{"formula": "schreibersite (triiron phosphide)", "xc": "PBE+U", "unit cell volume [Å³]": 432.0, "number of atoms in the cell": 32}